Calculated properties

Fe4RhV (Cmmm, orthorhombic) | r²SCAN | slope of ln(magnetic moment) vs. ln(volume) 0.81 | K 171 GPa
Ca2GeMg2Si (P4mm, tetragonal) | r²SCAN + SOC (remark: The undoped crystal's own electrons and holes change the coefficient by 10 μV/K or more up to 10¹⁸ per cm³ at 300 K, up to 10¹⁹ at 600 K and up to 10²⁰ at 900 K, and the second set's often at heavier doping and lower temperature too. Those values hang on the gap, and on giving electrons and holes the same relaxation time. r2SCAN usually makes a gap too narrow. HSE06 gives these bands a gap of 0.45 eV) | intrinsic thermopower at room temperature with a scattering rate proportional to the density of states -146 uV/K | intrinsic thermopower at 600 K with a scattering rate proportional to the density of states 3 uV/K | intrinsic thermopower at 900 K with a scattering rate proportional to the density of states 49 uV/K
GeNb4Se8 (P63/mmc, hexagonal) | r²SCAN | width of the energy range where the principal components of Re ε differ in sign 0.20 eV | mean imaginary part of the interband dielectric function from 800 to 2500 nm 4.1
ZnWO4 (P2/c) | PBE+U | calculated Eg^dir 3.17 eV